{"formula": "NiPd12In3", "sg": "P4/mmm", "xc": "r2SCAN", "energy above the ground-state hull [meV per atom]": 45, "cohesive energy (E_coh) [eV/atom]": 4.16, "DOS(E_F) [per eV per atom]": 0.77, "unenhanced Sommerfeld coefficient γ [mJ/(mol K²)]": 29.1, "density [g/cm3]": 11.25}
{"formula": "cerium ditelluride (CeTe₂)", "sg": "P4/nmm", "xc": "r²SCAN+rVV10", "energy above the ground-state hull [meV per atom]": 6, "cohesive energy (E_coh) [eV/atom]": 4.63, "DOS(E_F) [per eV per atom]": 0.22, "unenhanced Sommerfeld coefficient γ [mJ/(mol K²)]": 1.53, "density [g/cm3]": 7.05, "spin-orbit-corrected formation energy per atom [eV/atom]": -1.501}
{"formula": "ZnCa₂Sb₂", "sg": "Ibam", "xc": "r²SCAN+rVV10", "energy above the ground-state hull [meV per atom]": 13, "cohesive energy (E_coh) [eV/atom]": 3.28, "DOS(E_F) [per eV per atom]": 0.04, "unenhanced Sommerfeld coefficient γ [mJ/(mol K²)]": 0.50, "density [g/cm3]": 4.63, "spin-orbit-corrected formation energy per atom [eV/atom]": -0.943}
{"formula": "V5GeSi2", "sg": "I4/mcm", "xc": "r2SCAN", "energy above the ground-state hull [meV per atom]": 33, "cohesive energy (E_coh) [eV/atom]": 5.10, "DOS(E_F) [per eV per atom]": 0.54, "unenhanced Sommerfeld coefficient γ [mJ/(mol K²)]": 10.16, "density [g/cm3]": 6.01}
{"formula": "SnGa₆Mg₁₂", "sg": "R-3", "xc": "r2SCAN", "energy above the ground-state hull [meV per atom]": 93, "cohesive energy (E_coh) [eV/atom]": 2.23, "DOS(E_F) [per eV per atom]": 0.35, "unenhanced Sommerfeld coefficient γ [mJ/(mol K²)]": 15.6, "density [g/cm3]": 3.61, "spin-orbit-corrected formation energy per atom [eV/atom]": -0.081}
{"formula": "Zr₂N", "sg": "P4₂/mnm", "xc": "r2SCAN", "energy above the ground-state hull [meV per atom]": 0.0, "cohesive energy (E_coh) [eV/atom]": 6.77, "DOS(E_F) [per eV per atom]": 0.43, "unenhanced Sommerfeld coefficient γ [mJ/(mol K²)]": 3.06, "density [g/cm3]": 6.74}
{"formula": "GaNi₆La₂Si", "sg": "C2/m", "xc": "r2SCAN", "energy above the ground-state hull [meV per atom]": 67, "cohesive energy (E_coh) [eV/atom]": 4.77, "DOS(E_F) [per eV per atom]": 0.66, "unenhanced Sommerfeld coefficient γ [mJ/(mol K²)]": 15.6, "density [g/cm3]": 7.31}
{"formula": "Zr₇Mg", "sg": "Fm-3m", "xc": "r2SCAN", "energy above the ground-state hull [meV per atom]": 101, "cohesive energy (E_coh) [eV/atom]": 5.10, "DOS(E_F) [per eV per atom]": 1.58, "unenhanced Sommerfeld coefficient γ [mJ/(mol K²)]": 29.84, "density [g/cm3]": 5.97}
{"formula": "Al₉Co₃Y₂", "sg": "Cmcm", "xc": "r2SCAN", "energy above the ground-state hull [meV per atom]": 0.0, "cohesive energy (E_coh) [eV/atom]": 4.44, "DOS(E_F) [per eV per atom]": 0.41, "unenhanced Sommerfeld coefficient γ [mJ/(mol K²)]": 13.6, "density [g/cm3]": 4.57}
{"formula": "Ca2Pd3Ga4Ge", "sg": "P-4m2", "xc": "r2SCAN", "energy above the ground-state hull [meV per atom]": 53, "cohesive energy (E_coh) [eV/atom]": 3.83, "DOS(E_F) [per eV per atom]": 0.42, "unenhanced Sommerfeld coefficient γ [mJ/(mol K²)]": 9.8, "density [g/cm3]": 6.58}
{"formula": "SnIn₂Pd₄Ba", "sg": "R-3m", "xc": "r2SCAN", "energy above the ground-state hull [meV per atom]": 117, "cohesive energy (E_coh) [eV/atom]": 3.88, "DOS(E_F) [per eV per atom]": 0.50, "unenhanced Sommerfeld coefficient γ [mJ/(mol K²)]": 9.52, "density [g/cm3]": 8.58, "spin-orbit-corrected formation energy per atom [eV/atom]": -0.562}
{"formula": "Rh₃LaSb", "sg": "Imma", "xc": "r2SCAN", "energy above the ground-state hull [meV per atom]": 78, "cohesive energy (E_coh) [eV/atom]": 5.20, "DOS(E_F) [per eV per atom]": 0.46, "unenhanced Sommerfeld coefficient γ [mJ/(mol K²)]": 5.40, "density [g/cm3]": 9.74, "spin-orbit-corrected formation energy per atom [eV/atom]": -0.632}